Within r2SCAN, Tl2Ba2CuO6 in I4/mmm is found to have a unit cell volume of 352.2 Å³ and a number of atoms in the cell of 22.